Computed values

1. ZrPd₃Au₂ (Cmmm): r²SCAN mean Bader charge on zirconium atoms 1.86 e, mean Bader charge on palladium atoms -0.32 e, mean Bader charge on gold atoms -0.45 e
2. NbIrAl (P6̄2m): r²SCAN mean Bader charge on niobium atoms 1.11 e, mean Bader charge on iridium atoms -2.78 e, mean Bader charge on aluminum atoms 1.67 e
3. Sr₁₂Au₆N (R3̄): r²SCAN mean Bader charge on strontium atoms 1.24 e, mean Bader charge on gold atoms -2.12 e, mean Bader charge on nitrogen atoms -2.11 e
4. Cu₃Au₃Ga₂ (R32): r²SCAN mean Bader charge on copper atoms 0.19 e, mean Bader charge on gold atoms -0.57 e, mean Bader charge on gallium atoms 0.56 e
5. Cs2SrV3F12 (C2/m): r2SCAN+U mean Bader charge on cesium atoms 0.94 e, mean Bader charge on strontium atoms 1.73 e, mean Bader charge on vanadium atoms 1.96 e, mean Bader charge on fluorine atoms -0.79 e
6. Zr₆AgSb₂ (P6̄2m): r²SCAN mean Bader charge on zirconium atoms 0.98 e, mean Bader charge on silver atoms -2.11 e, mean Bader charge on antimony atoms -1.87 e
7. Ag2IrO5 (C2/c): r²SCAN mean Bader charge on silver atoms 1.01 e, mean Bader charge on iridium atoms 2.31 e, mean Bader charge on oxygen atoms -0.87 e
8. TlAgGeSe₃ (P2₁/m): r2SCAN+rVV10 mean Bader charge on thallium atoms 0.56 e, mean Bader charge on silver atoms 0.34 e, mean Bader charge on germanium atoms 0.99 e, mean Bader charge on selenium atoms -0.63 e
9. Ti₄NbS₈ (R3̄m): r²SCAN mean Bader charge on titanium atoms 1.74 e, mean Bader charge on niobium atoms 1.79 e, mean Bader charge on sulfur atoms -1.10 e
10. FePCl₈ (Pbcm): r2SCAN+U+rVV10 mean Bader charge on iron atoms 1.61 e, mean Bader charge on phosphorus atoms 2.96 e, mean Bader charge on chlorine atoms -0.57 e
11. C₆H₂O₂F₄ (P2₁/c): r2SCAN+rVV10 mean Bader charge on carbon atoms 0.63 e, mean Bader charge on hydrogen atoms 0.65 e, mean Bader charge on oxygen atoms -1.19 e, mean Bader charge on fluorine atoms -0.67 e
12. ZrMn6Ge6 (P6/mmm): r²SCAN mean Bader charge on zirconium atoms 1.56 e, mean Bader charge on manganese atoms 0.26 e, mean Bader charge on germanium atoms -0.52 e
13. La6FeCu2 (P21/c): r²SCAN mean Bader charge on lanthanum atoms 0.76 e, mean Bader charge on iron atoms -1.43 e, mean Bader charge on copper atoms -1.56 e
14. YNi₄Pd₈ (I4/mmm): r²SCAN mean Bader charge on yttrium atoms 1.88 e, mean Bader charge on nickel atoms 0.18 e, mean Bader charge on palladium atoms -0.32 e
15. PtTi2Te6 (P-31m): r2SCAN+rVV10 mean Bader charge on platinum atoms -0.37 e, mean Bader charge on titanium atoms 1.50 e, mean Bader charge on tellurium atoms -0.44 e
16. Hf₃Pd₄Bi₄ (I4̄2m): r²SCAN mean Bader charge on hafnium atoms 1.70 e, mean Bader charge on palladium atoms -1.07 e, mean Bader charge on bismuth atoms -0.20 e
17. C22H32Na2O16 (P-1): r2SCAN+rVV10 mean Bader charge on sodium atoms 0.89 e, mean Bader charge on hydrogen atoms 0.42 e, mean Bader charge on carbon atoms 0.22 e, mean Bader charge on oxygen atoms -1.26 e
18. C₁₀H₁₈O₄ (P1̄): r2SCAN+rVV10 mean Bader charge on carbon atoms 0.43 e, mean Bader charge on hydrogen atoms 0.02 e, mean Bader charge on oxygen atoms -1.18 e
19. PdPt₁₄Cu (Amm2): r²SCAN mean Bader charge on palladium atoms 0.12 e, mean Bader charge on platinum atoms -0.04 e, mean Bader charge on copper atoms 0.47 e
20. La₆NiRuIn₂ (R3̄): r²SCAN mean Bader charge on lanthanum atoms 1.13 e, mean Bader charge on nickel atoms -1.38 e, mean Bader charge on ruthenium atoms -1.60 e, mean Bader charge on indium atoms -1.88 e
21. Gd₅As₂O₁₀I (C2/m): r²SCAN mean Bader charge on gadolinium atoms 2.16 e, mean Bader charge on arsenic atoms 1.70 e, mean Bader charge on oxygen atoms -1.36 e, mean Bader charge on iodine atoms -0.66 e
22. Y₂Ga₂Al (Immm): r²SCAN mean Bader charge on yttrium atoms 1.53 e, mean Bader charge on gallium atoms -1.71 e, mean Bader charge on aluminum atoms 0.36 e
23. PdInGa₅ (P4/mmm): r²SCAN mean Bader charge on palladium atoms -0.80 e, mean Bader charge on indium atoms 0.23 e, mean Bader charge on gallium atoms 0.11 e
24. Cu₂SiSeS₂ (Imm2): r²SCAN mean Bader charge on copper atoms 0.52 e, mean Bader charge on silicon atoms 2.30 e, mean Bader charge on selenium atoms -0.99 e, mean Bader charge on sulfur atoms -1.18 e